DFT results

Hf2V3Rh (space group R-3m); r2SCAN; V quadrupolar coupling constant C_Q (absolute value) 1.22 MHz; highest NQR transition frequency for V 0.240 MHz; electric field gradient V_zz at Rh 0.36 ×10²¹ V/m²; EFG asymmetry parameter η at the Rh site 0.00
hexagonal nickel nitride, biaxially strained by -1.2% in the (10-10) plane; r2SCAN (remark: without LO-TO splitting); highest optical phonon frequency at Γ 632 cm^-1
Zn2SiO4 (space group I-42d), neutral Si vacancy, Si-rich; r2SCAN; net moment change 0.0 μ_B
orthorhombic sodium tantalum oxide (space group Pnma, #62), holes in the valence band; HSE06 + spin-orbit coupling; Seebeck coefficient at 900 K and a carrier concentration of 1e+18 cm⁻³ 907 μV K⁻¹; Seebeck coefficient at 900 K and a carrier concentration of 1e+19 cm⁻³ 708 μV K⁻¹; Seebeck coefficient at 900 K and a carrier concentration of 1e+20 cm⁻³ 510 μV K⁻¹; Seebeck coefficient at 900 K and a carrier concentration of 1e+21 cm⁻³ 311 μV K⁻¹
Nb2MnSi3 (space group P6_3/mmc, #194); r2SCAN; normalized volume derivative of the magnetic moment, (V/M)(dM/dV) 4.59; K 210 GPa
Na2CoU2(C2O4)6·4H2O (space group P-1); r2SCAN+U; G 19.9 GPa; Young's modulus E 51.7 GPa; Poisson's ratio σ 0.30; D_calc 3.35 g/cm³; K 40.3 GPa; universal anisotropy factor A_U 1.7
InGaNAs (space group R3m, #160), biaxially strained by -3% in the (0001) plane; PBEsol (remark: without LO-TO splitting); highest optical phonon frequency at Γ 553 cm^-1
TiSn2Pt2Se10 (space group P3m1, #156); HISS; computed HOMO-LUMO energy gap ΔE_HL 0.163 eV